Calculated properties

Q: What does r2SCAN+rVV10 give for SrLaCuTe2Se (Cmcm)?
A: The elastic constant (C11) is 84.9 GPa, the elastic constant (C12) is 32.8 GPa, the elastic constant (C13) is 22.9 GPa, the elastic constant (C22) is 68.6 GPa, the elastic constant (C23) is 32.2 GPa and the elastic constant (C33) is 85.3 GPa.

Q: What does DFT-r2SCAN give for Mn4Pd5Pt (C2/m, No. 12)?
A: The elastic constant (C46) is 6.8 GPa.

Q: What does DFT-r2SCAN give for Cd4GeS6 (Cc)?
A: The elastic constant (C44) is 19.2 GPa, the elastic constant (C55) is 18.2 GPa, the elastic constant (C66) is 19.2 GPa, the elastic constant (C15) is -1.0 GPa, the elastic constant (C25) is -0.1 GPa and the elastic constant (C35) is 2.8 GPa.

Q: What does r2SCAN+rVV10 give for La6Ge2Te3S (C2/m)?
A: The elastic constant (C11) is 143 GPa, the elastic constant (C12) is 20.4 GPa, the elastic constant (C13) is 26.1 GPa, the elastic constant (C22) is 108 GPa, the elastic constant (C23) is 59.8 GPa and the elastic constant (C33) is 101 GPa.

Task: estimate the r2SCAN+U result for ZnNi4O5 (C2/m, No. 12).
Answer: elastic constant (C44) 95.2 GPa, elastic constant (C55) 102 GPa, elastic constant (C66) 108 GPa, elastic constant (C15) -3.0 GPa, elastic constant (C25) -7.6 GPa and elastic constant (C35) 13.1 GPa

Q: What does DFT-r2SCAN give for CaLaAu4 (Imm2)?
A: The elastic constant (C44) is 18.8 GPa, the elastic constant (C55) is 14.3 GPa and the elastic constant (C66) is 16.9 GPa.

Task: estimate the DFT-r2SCAN result for Rb2(NH3)2C2 (C2/m, No. 12).
Answer: elastic constant (C44) 8.4 GPa, elastic constant (C55) 7.5 GPa, elastic constant (C66) 13.9 GPa, elastic constant (C15) 3.3 GPa, elastic constant (C25) -0.3 GPa and elastic constant (C35) 1.2 GPa

Q: What does DFT-r2SCAN give for Sc4GeSbTe2 (P2/m)?
A: The elastic constant (C11) is 126 GPa, the elastic constant (C12) is 38.2 GPa, the elastic constant (C13) is 46.0 GPa, the elastic constant (C22) is 128 GPa, the elastic constant (C23) is 46.1 GPa and the elastic constant (C33) is 114 GPa.

Task: estimate the DFT-r2SCAN result for HfPdAu2 (Pmmn, No. 59).
Answer: elastic constant (C44) 68.6 GPa, elastic constant (C55) 51.7 GPa and elastic constant (C66) 40.6 GPa

Task: estimate the DFT-r2SCAN result for TmCo2Si2 (I4/mmm).
Answer: elastic constant (C11) 293 GPa, elastic constant (C12) 110 GPa, elastic constant (C13) 103 GPa, elastic constant (C33) 275 GPa, elastic constant (C44) 122 GPa and elastic constant (C66) 136 GPa

Q: What does DFT-r2SCAN give for TiWAs4 (Cm, No. 8)?
A: The elastic constant (C11) is 326 GPa, the elastic constant (C12) is 55.5 GPa, the elastic constant (C13) is 59.1 GPa, the elastic constant (C22) is 233 GPa, the elastic constant (C23) is 77.1 GPa and the elastic constant (C33) is 257 GPa.

Task: estimate the DFT-r2SCAN result for Ti2FeCoIr2Ga2 (P-4m2).
Answer: elastic constant (C11) 379 GPa, elastic constant (C12) 117 GPa, elastic constant (C13) 167 GPa, elastic constant (C33) 330 GPa, elastic constant (C44) 133 GPa and elastic constant (C66) 80.7 GPa

Task: estimate the DFT-r2SCAN result for La4Pt3Au5 (Pm).
Answer: elastic constant (C44) 33.0 GPa, elastic constant (C55) 20.1 GPa, elastic constant (C66) 34.3 GPa, elastic constant (C15) 0.2 GPa, elastic constant (C25) -0.7 GPa and elastic constant (C35) 0.5 GPa

Task: estimate the DFT-r2SCAN result for YAsO3 (P21/m, No. 11) (remark: elastically unstable).
Answer: elastic constant (C46) 56.3 GPa

Q: What does DFT-r2SCAN give for henmilite Ca2Cu[B(OH)4]2(OH)4 (P-1, No. 2)?
A: The elastic constant (C24) is 5.7 GPa, the elastic constant (C25) is 3.9 GPa, the elastic constant (C26) is 1.2 GPa, the elastic constant (C34) is -8.3 GPa, the elastic constant (C35) is 1.3 GPa and the elastic constant (C36) is -3.1 GPa.

Task: estimate the r2SCAN+U result for CaLaFe2O6 (Pmn21, No. 31).
Answer: elastic constant (C11) 275 GPa, elastic constant (C12) 120 GPa, elastic constant (C13) 136 GPa, elastic constant (C22) 259 GPa, elastic constant (C23) 124 GPa and elastic constant (C33) 293 GPa